| Crystal | Theory | Valence offset (film less substrate) [eV] | Conduction offset (film less substrate) [eV] |
|---|---|---|---|
| Ba2Bi2O5(100)/Cu2HgSiS4(010) interface | r2SCAN+rVV10 with HSE06 band edges | -1.98 | -0.893 |